Co-Ni compound CoNi (P3̄m1, No. 164) by DFT-PBEsol -> conventional cell volume 41.45 Å³, number of formula units Z 2
GeSnSTe (C2/m) by DFT-HSE06 -> conventional cell volume (16 atoms) 413.2 Å³
titanium cobalt germanide TiCoGe (P6̄2m, No. 189) by PET-OMat-S (machine-learned potential) -> conventional cell volume (9 atoms) 123.9 Å³
Mo-Ni-Cu compound MoNiCu (P3m1, No. 156) by EAM (force field) -> conventional cell volume 41.19 Å³, number of formula units Z 1
Hf-Fe-Al compound HfFe₆Al₆ (Immm, No. 71) by DFT-PBE -> conventional cell volume 352.8 Å³, number of formula units Z 2, volume per atom 13.57 Å³
barium lanthanum tantalum selenide Ba₂LaTaSe₆ (R3̄, No. 148) by r²SCAN+D3(BJ) -> conventional cell volume (hexagonal axes) 910.3 Å³, number of atoms in the cell 30, volume per atom 30.34 Å³
InCu₂BTeSe₃ (P1, No. 1) by DFT-PBEsol -> conventional cell volume 170.6 Å³, number of formula units Z 1
Ag-Cu-Sn compound AgCu₂Sn (I4̄m2, No. 119) by r²SCAN+SOC -> conventional cell volume (8 atoms) 125.2 Å³